Computed values

Within r2SCAN+rVV10, Bi2S3 (#12) is found to have a formation energy of -0.39 eV per atom. In experiments on Bi2S3 (bismuthinite, Pnma), the formation enthalpy is -143.1 kJ/mol.
Ag10Si4O13 (P-1) was studied in r²SCAN, where its formation energy equals -1.41 eV per atom.
HgGeS (Pmmn) was studied in r2SCAN+rVV10, where its formation energy equals -0.12 eV per atom.
Within r²SCAN, Ti3PdO (I4/mcm) is found to have a formation energy of -1.41 eV per atom.
Cu3SnSb (#11) was studied in AM05 (remark: doubtful: it includes the strain energy of another functional's geometry), where its formation energy equals 0.04 eV per atom.
Within GGA-PBEsol, Ag4Cu4BiSb3 (#215) is found to have a formation energy of 0.07 eV per atom.
Within r²SCAN, SrCuScTe3 (#62) is found to have a formation energy of -1.30 eV per atom.
A random alloy of WSSe (P63/mmc) was studied in r2SCAN+rVV10, where its formation energy equals -0.76 eV per atom.
Within rSCAN, ordered W0.5Mo0.5Se2 (#35) (remark: doubtful: it includes the strain energy of another functional's geometry) is found to have a formation energy of -0.69 eV per atom.
HfTi2Pd (#99) was studied in r²SCAN, where its formation energy equals -0.31 eV per atom.
Dy2OS2 (#14) was studied in r²SCAN, where its formation energy equals -2.98 eV per atom.
C6H6Li2O6 (C2/m) was studied in r2SCAN+rVV10, where its formation energy equals -0.93 eV per atom.
Within GGA-PBEsol, Cu3FeS4 (P-43m) is found to have a formation energy of -0.31 eV per atom.
LiRh6Si4 (#187) was studied in BLYP, where its formation energy equals -0.66 eV per atom.
Within r²SCAN, MnSnAs2 (I-42d) is found to have a formation energy of -0.23 eV per atom.
TaNb3Co4Si4 (P-43m) was studied in SevenNet-0 (machine-learned potential), where its formation energy equals -0.50 eV per atom.